DFT results

Ga₂Sc [Imma] by r²SCAN -> ρ(300 K) for 8 nm × 8 nm wire from r2SCAN 29.1 μΩ-cm